[r2SCAN] lanthanum cobalt aluminum sulfide La3CoAlS7 in #173: electron density-of-states effective mass = 9.0 m0, effective density of states for electrons at room temperature = 6.7e+20 cm⁻³, energy difference from the first conduction band to the next with the same spin = 0.52 eV, mh* = 6.3 m0, valence band DOS mass = 6.0 m0, effective density of states in the valence band at room temperature = 3.7e+20 cm⁻³
[r2SCAN] magnesium zinc tungsten nitride MgZnW2N4 in #164: V/N = 10 Å3/atom
[r2SCAN+U+rVV10 shifted to the HSE06 gap] rubidium cadmium chromium chloride Rb2CdCrCl6 in #139: theoretical absorption edge offset above Eg = 0.40 eV, direct absorption onset at α = 10 μm⁻¹ = 2.68 eV, 589 nm absorption coefficient due to k-conserving transitions = 0.00 per μm, photovoltaic efficiency limit of a 0.5 μm film from direct optical transitions = 12.0 %
[r2SCAN with HSE06 band edges] BaMg3(CO3)4 in #155, H interstitial (H_i), growth conditions most conducive to defect formation: defect formation energy at mid-gap = 1.69 eV
[r2SCAN+rVV10] calcium rhenium oxide CaRe2O8 in #164: C11 = 87.5 GPa, C12 = 28.3 GPa, C13 = 18.8 GPa, C33 = 20.7 GPa, C44 = 26.4 GPa, C14 = -21.5 GPa
[r2SCAN+rVV10] Cs3Ge2Br7 in I4/mmm: energy above the hull (EAH) = 9 meV atom⁻¹, cohesive energy = 3.10 eV/atom, calculated density = 4.25 g/cm³
[r2SCAN+rVV10] Ca3AlSb3 in Pnma: V/N = 29 Å3/atom
[r2SCAN] barium rhodium platinum antimonide Ba2RhPt4Sb3 in #115: net magnetization = 0.1 μB/atom